- NiCu4Zn3 in C2/m, #12: r²SCAN cell volume (16 atoms) 191.8 Å³
- SiC in P3m1, #156: PBE cell volume (10 atoms) 104.9 Å³
- Lu10MgMn12C18 in I-43m: r²SCAN cell volume 997.9 Å³, number of atoms in the cell 82, volume per atom 12.17 Å³
- ZrC in R3m, #160: PBE cell volume (hexagonal axes) 489.8 Å³, number of atoms in the cell 30
- TiGe in F-43m, #216: r²SCAN cell volume 197.3 Å³, number of atoms in the cell 8, volume per atom 24.66 Å³
- Cs2SbI5 in P4/mmm: r²SCAN cell volume 427.9 Å³, number of formula units Z 1
- HfNiSi in F-43m: PET-OMat-S (machine-learned potential) cell volume 192.0 Å³, number of atoms in the cell 12
- Sr6CN2Se in P4/mmm, #123: PBEsol cell volume 248.1 Å³, number of atoms in the cell 10